Simulation summary

Compound  Symmetry  Theory  Result  lab value
TlAgNpBr6  P-31c  r2SCAN+rVV10 shifted to the HSE06 gap  n_⊥c (λ = 589 nm) 2.30; RI at 589 nm (along c) 2.27  -
LiSr2Nb3O10  C2  r2SCAN shifted to the HSE06 gap  b-axis refractive index at 589 nm 2.11; refractive index along the a axis at 589 nm 2.11; refractive index at 589 nm normal to the ab plane 2.15  -
LiAgSnBr4  Imma  r2SCAN+rVV10 shifted to the HSE06 gap  refractive index along the a axis at 589 nm 2.21; b-axis refractive index at 589 nm 2.21; RI at 589 nm (along c) 2.22  -
NaNbOCl4  C2  r2SCAN+rVV10 shifted to the HSE06 gap  b-axis refractive index at 589 nm 1.97; index of refraction at 7° to the a-axis for a wavelength of 589 nm 2.06; refractive index at 589 nm for light polarized nearly perpendicular to the ab plane 2.14  -
CsRbSe5  Cm  r2SCAN+rVV10 shifted to the HSE06 gap  principal refractive index at 589 nm (axis close to the bc-plane normal) 2.96; b-axis refractive index at 589 nm 4.15; principal refractive index at 589 nm (axis inclined 7° to c) 4.19  -
RbGeH  P2_1/m  r2SCAN+rVV10 shifted to the HSE06 gap  refractive index along the a axis at 589 nm 2.27; refractive index at 589 nm normal to the ab plane 2.74; b-axis refractive index at 589 nm 4.77  -
Na2WS4  I-42m  r2SCAN+rVV10 shifted to the HSE06 gap  n_⊥c (λ = 589 nm) 2.68; RI at 589 nm (along c) 2.73  -
Na3GdI3Br3  R3  r2SCAN+rVV10 shifted to the HSE06 gap  n_⊥c (λ = 589 nm) 1.81; RI at 589 nm (along c) 1.82  -
C4H8N3O3P  P2_1  r2SCAN+rVV10 shifted to the HSE06 gap  index of refraction at 35° to the a-axis for a wavelength of 589 nm 1.59; b-axis refractive index at 589 nm 1.80; principal refractive index at 589 nm (axis inclined 40° to c) 1.83  -
BaTiO3  C2/c  r2SCAN shifted to the HSE06 gap  principal refractive index at 589 nm (axis inclined 24° to c) 1.81; b-axis refractive index at 589 nm 1.89; index of refraction at 36° to the a-axis for a wavelength of 589 nm 1.94  BaTiO3 (tetragonal, P4mm): refractive index = 2.42 (single crystal, at 630 nm, in the basal plane, 298 K)
Rb2NaNbSe4  Fddd  r2SCAN+rVV10 shifted to the HSE06 gap  refractive index along the a axis at 589 nm 2.31; b-axis refractive index at 589 nm 2.32; RI at 589 nm (along c) 2.28  -
HgGeF5  P-1  r2SCAN+rVV10 shifted to the HSE06 gap  n (λ = 589 nm, E at 21° to b) 1.61; index of refraction at 37° to the a-axis for a wavelength of 589 nm 1.63; principal refractive index at 589 nm (axis inclined 36° to c) 1.88  -
BaAg3F6  Cmmm  r2SCAN shifted to the HSE06 gap  refractive index along the a axis at 589 nm 1.00; b-axis refractive index at 589 nm 1.22; RI at 589 nm (along c) 0.76  -
Cs3Mn2Br2Cl5  I4/mmm  r2SCAN+U+rVV10 shifted to the HSE06 gap  n_⊥c (λ = 589 nm) 1.79; RI at 589 nm (along c) 1.80  -
BaSn2P2  P4_2mc  r2SCAN+rVV10 shifted to the HSE06 gap  n_⊥c (λ = 589 nm) 4.27; RI at 589 nm (along c) 3.89  -
BaV6O11  Cmcm  r2SCAN+U shifted to the HSE06 gap  refractive index along the a axis at 589 nm 2.68; b-axis refractive index at 589 nm 2.45; RI at 589 nm (along c) 2.85  -
(NH3OH)Cl  P21/c  r2SCAN+rVV10 shifted to the HSE06 gap  index of refraction at 20° to the a-axis for a wavelength of 589 nm 1.64; principal refractive index at 589 nm (axis inclined 11° to c) 1.67; b-axis refractive index at 589 nm 1.69  -
C10H11NO3S  P-1  r2SCAN+rVV10 shifted to the HSE06 gap  n (λ = 589 nm, E at 38° to b) 1.58; principal refractive index at 589 nm (axis inclined 43° to c) 1.87; index of refraction at 25° to the a-axis for a wavelength of 589 nm 1.91  -
BaCaCrF7  P2_1/c  r2SCAN+U shifted to the HSE06 gap  index of refraction at 23° to the a-axis for a wavelength of 589 nm 1.52; b-axis refractive index at 589 nm 1.53; principal refractive index at 589 nm (axis inclined 25° to c) 1.54  -
PN4H8At  P4/nbm  r2SCAN shifted to the HSE06 gap + spin-orbit coupling  n_⊥c (λ = 589 nm) 1.80; RI at 589 nm (along c) 1.72  -
Sr2ZnH6  P-3m1  r2SCAN shifted to the HSE06 gap  n_⊥c (λ = 589 nm) 2.30; RI at 589 nm (along c) 2.25  -
AgFe(CO3)2  R-3  r2SCAN+U shifted to the HSE06 gap  n_⊥c (λ = 589 nm) 2.21; RI at 589 nm (along c) 2.00  -
Cs2NpO4  I4/mmm  r2SCAN shifted to the HSE06 gap  n_⊥c (λ = 589 nm) 2.01; RI at 589 nm (along c) 1.98  -
YBi2O4F  P4/mmm  r2SCAN shifted to the HSE06 gap  n_⊥c (λ = 589 nm) 2.22; RI at 589 nm (along c) 2.29  -
Ba4TiIrO8  Cmmm  r2SCAN shifted to the HSE06 gap  refractive index along the a axis at 589 nm 2.38; b-axis refractive index at 589 nm 2.30; RI at 589 nm (along c) 2.35  -
TlAgMgSe2  Cmme  r2SCAN+rVV10 shifted to the HSE06 gap  refractive index along the a axis at 589 nm 2.98; b-axis refractive index at 589 nm 2.96; RI at 589 nm (along c) 3.02  -
Cu4Mg2V6O21  P1  r2SCAN shifted to the HSE06 gap  index of refraction at 46° to the a-axis for a wavelength of 589 nm 1.93; n (λ = 589 nm, E at 41° to b) 2.13; principal refractive index at 589 nm (axis inclined 19° to c) 2.13  -
TlCaTiBr6  C2/c  r2SCAN+U+rVV10 shifted to the HSE06 gap  index of refraction at 36° to the a-axis for a wavelength of 589 nm 1.99; principal refractive index at 589 nm (axis inclined 36° to c) 2.01; b-axis refractive index at 589 nm 2.02  -
Cs2BaCu2F7  I4/mmm  r2SCAN shifted to the HSE06 gap  n_⊥c (λ = 589 nm) 1.47; RI at 589 nm (along c) 1.11  -
Nb2Ni3S8  Pbam  r2SCAN shifted to the HSE06 gap  refractive index along the a axis at 589 nm 3.42; b-axis refractive index at 589 nm 3.31; RI at 589 nm (along c) 4.14  -
Fr2(HF2)F2  P4/mmm  r2SCAN shifted to the HSE06 gap  n_⊥c (λ = 589 nm) 1.46; RI at 589 nm (along c) 1.67  -
Sr2IBrF2  P4mm  r2SCAN+rVV10 shifted to the HSE06 gap  n_⊥c (λ = 589 nm) 1.87; RI at 589 nm (along c) 1.83  -